{"compound": "MgEuBaSb2", "space_group": "Cmc2_1", "system": "121Sb Mössbauer effect", "method": "r2SCAN+rVV10", "average isomer shift relative to InSb [mm/s]": 1.32}
{"compound": "PbN3I", "space_group": "P2_1/m", "method": "r2SCANh", "computed smallest direct gap [eV]": 3.333, "median energy of optical excitations [eV]": 5.537}
{"compound": "AlLuY2O6", "space_group": "R-3", "system": "hafnium atom occupying an yttrium lattice site, 1 in 8", "method": "r²SCAN", "total spin moment per cell [μ_B]": 1, "maximum local spin moment [μ_B]": 0.153}
{"compound": "Al2In3PSb4(010)", "space_group": "Cm", "system": "8.8 Å film", "method": "LDA", "surface IP [eV]": 4.87}
{"compound": "SnY2As", "space_group": "Cmcm", "method": "r2SCAN+rVV10", "remark": "metallic, and in good metals electrons carry most of the heat", "bulk modulus divided by modulus of rigidity": 1.65, "longitudinal speed of sound [km s⁻¹]": 4.81, "transverse sound velocity [km s⁻¹]": 2.79, "mean sound speed [km s⁻¹]": 3.09, "ΘD [K]": 311, "minimum lattice thermal conductivity [W/m-K]": 0.66}
{"compound": "BiPbCaBa", "space_group": "Pmmm", "method": "HSE06", "density of states within about 0.2 eV of the Fermi energy [states/eV per atom]": 0.428, "average Fermi velocity [10⁵ m/s]": 8.569}
{"compound": "Zn2RuBaGe", "space_group": "P4/mmm", "method": "r²SCAN", "heat of formation [eV atom⁻¹]": -0.37}
{"compound": "Cr2N", "space_group": "P-31m", "system": "at 600 K", "method": "r²SCAN", "median mean free path Λ of thermal energy carriers [nm]": 28, "median vg of heat-carrying phonons [km s⁻¹]": 3.9, "κ-weighted median phonon relaxation time [ps]": 7.4}
{"compound": "CsLiN2H4", "space_group": "P6_222", "method": "r²SCAN", "heat of formation [eV atom⁻¹]": -0.51}
{"compound": "Ga3Co2", "space_group": "P-3m1", "method": "r²SCAN", "heat of formation [eV atom⁻¹]": -0.16}
{"compound": "Ru2Ni", "space_group": "P-62m", "method": "PBEsol", "bulk modulus K [GPa]": 307}
{"compound": "Mn2O3", "space_group": "Pbca", "method": "r2SCAN+U", "heat of formation [eV atom⁻¹]": -2.02, "measured": "formation enthalpy -958 kJ/mol (orthorhombic)"}
{"compound": "GaNiFeTi", "space_group": "F-43m", "method": "PBEsol", "remark": "not the ground state", "lowest zone-center optical phonon frequency (negative if imaginary) [cm^-1]": 212.5}
{"compound": "Hf3RuIn2", "space_group": "P4/mmm", "method": "PET-OMAD-S (machine-learned potential)", "remark": "without LO-TO splitting", "highest optical phonon frequency at Γ [cm^-1]": 156}
{"compound": "B4C", "space_group": "Cm", "method": "r²SCAN", "volume per atom [Å³/atom]": 7.2}
{"compound": "BeZn3O4", "space_group": "Pmn2_1", "system": "hydrogen at an interstitial site, in the growth that favours it most", "method": "r2SCAN with HSE06 band edges", "E_form at the VBM (q = +1) [eV]": -0.85, "E_form at the VBM (q = -1) [eV]": 5.64}
{"compound": "SnAl2MgO6", "space_group": "R3", "method": "r²SCAN", "heat of formation [eV atom⁻¹]": -2.77}
{"compound": "Zn4RhMn", "space_group": "Immm", "method": "r²SCAN", "elastic constant C44 [GPa]": 60.3, "elastic constant C55 [GPa]": 67.3, "elastic constant C66 [GPa]": 64.4}
{"compound": "TiV2W2", "space_group": "P21/m", "method": "r²SCAN", "heat of formation [eV atom⁻¹]": -0.02}
{"compound": "wurtzite AlN", "space_group": "P6_3mc", "system": "silicon–titanium complex (Si_{Al}–Ti_{Al})", "method": "PBE0", "remark": "at or just beyond a band edge in HSE06", "ε(-1/-2) − Ev [eV]": 6.08, "Ec − ε(-1/-2) [eV]": 0.24}
{"compound": "Zn2La2O5", "space_group": "Pnma", "system": "lithium atom occupying a zinc lattice site, site 4a at 0 0 0, in the growth that favours it most", "method": "r2SCAN with HSE06 band edges", "remark": "further charges may be stable", "ΔHf (EF = E_VBM + Eg/2) [eV]": -1.14}
{"compound": "P4S6", "space_group": "P2_1/m", "method": "r2SCAN+rVV10", "hole effective mass along the b axis [m_e]": 1.2, "hole effective mass mh* at 6° from the (001) normal [m_e]": 1.4, "hole effective mass at 6° from the a axis [m_e]": 5.0}
{"compound": "Na3LaI6", "space_group": "C2", "method": "r2SCAN+rVV10", "heat of formation [eV atom⁻¹]": -1.56}
{"compound": "RuTlCsF6", "space_group": "Imm2", "method": "r²SCAN", "maximum integrated spin magnetization within an atomic sphere [μ_B]": 1.15}